{"formula": "BaAg₂SnS₄", "sg": "#23", "xc": "HSE06 with spin–orbit coupling", "thermoelectric power of the undoped crystal at 900 K with density-of-states scattering [uV/K]": -365}
{"formula": "wolframite-type InVO4", "sg": "P2/c", "xc": "r2SCAN with spin–orbit coupling", "thermoelectric power of the undoped crystal at 900 K with density-of-states scattering [uV/K]": 140}
{"formula": "Zr₃Pd₄Bi₂Sb₂", "sg": "#121", "xc": "r2SCAN with spin–orbit coupling", "remark": "The undoped crystal's own electrons and holes change the coefficient by 10 μV/K or more up to 10¹⁸ per cm³ at 600 K and up to 10¹⁹ at 900 K, and the second set's often at heavier doping and lower temperature too. Those values, of which some even have their sign reversed, hang on the gap, and on giving electrons and holes the same relaxation time. HSE06 gives these bands a gap of 0.58 eV", "thermoelectric power of the undoped crystal at 300 K with density-of-states scattering [uV/K]": -708, "thermoelectric power of the undoped crystal at 600 K with density-of-states scattering [uV/K]": -314, "thermoelectric power of the undoped crystal at 900 K with density-of-states scattering [uV/K]": -178}
{"formula": "arsenopyrite-type RhP2", "sg": "P21/c", "xc": "HSE06 with spin–orbit coupling", "thermoelectric power of the undoped crystal at 600 K with density-of-states scattering [uV/K]": 676, "thermoelectric power of the undoped crystal at 900 K with density-of-states scattering [uV/K]": 470}
{"formula": "K₂P₂S₆", "sg": "#71", "xc": "r2SCAN with spin–orbit coupling", "thermoelectric power of the undoped crystal at 900 K with density-of-states scattering [uV/K]": -274}
{"formula": "Ag2SnTeSe2", "sg": "Cmc21", "xc": "HSE06 with spin–orbit coupling", "thermoelectric power of the undoped crystal at 600 K with density-of-states scattering [uV/K]": -522, "thermoelectric power of the undoped crystal at 900 K with density-of-states scattering [uV/K]": -342}
{"formula": "Mg₆Ge₂Si", "sg": "#71", "xc": "r2SCAN with spin–orbit coupling", "remark": "The undoped crystal's own electrons and holes change the coefficient by 10 μV/K or more up to 10¹⁹ per cm³ at 600 K and up to 10²⁰ at 900 K, and the second set's often at heavier doping and lower temperature too. Those values, of which some even have their sign reversed, hang on the gap, and on giving electrons and holes the same relaxation time. r2SCAN usually makes a gap too narrow. HSE06 gives these bands a gap of 0.47 eV", "thermoelectric power of the undoped crystal at 300 K with density-of-states scattering [uV/K]": -449, "thermoelectric power of the undoped crystal at 600 K with density-of-states scattering [uV/K]": -266, "thermoelectric power of the undoped crystal at 900 K with density-of-states scattering [uV/K]": -186}
{"formula": "HoIrSi₃", "sg": "#107", "xc": "r2SCAN with spin–orbit coupling", "remark": "The undoped crystal's own electrons and holes change the coefficient by 10 μV/K or more up to 10²¹ per cm³ at 300 K, up to 10²¹ at 600 K and up to 10²¹ at 900 K, and the second set's often at heavier doping and lower temperature too. Those values hang on the overlap, and on giving electrons and holes the same relaxation time. In the DFT code and without spin-orbit coupling, HSE06 gives these bands no gap", "thermoelectric power of the undoped crystal at 300 K with density-of-states scattering [uV/K]": 7, "thermoelectric power of the undoped crystal at 600 K with density-of-states scattering [uV/K]": 10, "thermoelectric power of the undoped crystal at 900 K with density-of-states scattering [uV/K]": 14}
{"formula": "Mg₃Nb₆O₁₁", "sg": "#164", "xc": "r2SCAN with spin–orbit coupling", "remark": "The undoped crystal's own electrons and holes change the coefficient by 10 μV/K or more up to 10¹⁹ per cm³ at 600 K and up to 10²⁰ at 900 K, and the second set's often at heavier doping and lower temperature too. Those values, of which some even have their sign reversed, hang on the gap, and on giving electrons and holes the same relaxation time. r2SCAN usually makes a gap too narrow. HSE06 gives these bands a gap of 1.20 eV", "thermoelectric power of the undoped crystal at 300 K with density-of-states scattering [uV/K]": -39, "thermoelectric power of the undoped crystal at 600 K with density-of-states scattering [uV/K]": -93, "thermoelectric power of the undoped crystal at 900 K with density-of-states scattering [uV/K]": -104}
{"formula": "Zn₂Sn₂SbP₃", "sg": "#5", "xc": "HSE06 with spin–orbit coupling", "thermoelectric power of the undoped crystal at 600 K with density-of-states scattering [uV/K]": -776, "thermoelectric power of the undoped crystal at 900 K with density-of-states scattering [uV/K]": -508}
{"formula": "Rb₃As", "sg": "#194", "xc": "HSE06 with spin–orbit coupling", "thermoelectric power of the undoped crystal at 300 K with density-of-states scattering [uV/K]": -570, "thermoelectric power of the undoped crystal at 600 K with density-of-states scattering [uV/K]": -243, "thermoelectric power of the undoped crystal at 900 K with density-of-states scattering [uV/K]": -153}
{"formula": "marcasite-type RuTe₂", "xc": "r2SCAN with spin–orbit coupling", "remark": "The undoped crystal's own electrons and holes change the coefficient by 10 μV/K or more up to 10¹⁸ per cm³ at 600 K and up to 10¹⁹ at 900 K, and the second set's often at heavier doping and lower temperature too. Those values hang on the gap, and on giving electrons and holes the same relaxation time. r2SCAN usually makes a gap too narrow. HSE06 gives these bands a gap of 0.97 eV", "thermoelectric power of the undoped crystal at 300 K with density-of-states scattering [uV/K]": 502, "thermoelectric power of the undoped crystal at 600 K with density-of-states scattering [uV/K]": 307, "thermoelectric power of the undoped crystal at 900 K with density-of-states scattering [uV/K]": 208}